Calculated properties

TiMnNi2Pt2Al2 (No. 115) / r²SCAN / field gradient Vzz (Ti): -1.26 ×10²¹ V/m² / field gradient's asymmetry (Ti): 0.00 / quadrupole coupling size (Ti): 7.52 MHz / highest NQR line (Ti): 1.61 MHz / field gradient Vzz (Ni): 3.25 ×10²¹ V/m²
Rb$_{3}$Ag$_{2}$NiCl$_{9}$ (P$\bar{3}$m1) / r2SCAN+U+rVV10 / field gradient Vzz (Ag): -0.25 ×10²¹ V/m² / field gradient's asymmetry (Ag): 0.00 / field gradient Vzz (Ni): -0.11 ×10²¹ V/m² / field gradient's asymmetry (Ni): 0.00 / quadrupole coupling size (Ni): 0.413 MHz / highest NQR line (Ni): 0.207 MHz
MgAg$_{4}$Au$_{4}$ (I4/mmm) / r²SCAN / field gradient Vzz (Mg): 0.38 ×10²¹ V/m² / field gradient's asymmetry (Mg): 0.00 / quadrupole coupling size (Mg): 1.83 MHz / highest NQR line (Mg): 0.549 MHz / field gradient Vzz (Ag): -2.87 ×10²¹ V/m² / field gradient's asymmetry (Ag): 0.65
Y$_{4}$PI$_{5}$ (C2/m) / r2SCAN+rVV10 / field gradient Vzz (P): -1.16 ×10²¹ V/m² / field gradient's asymmetry (P): 0.96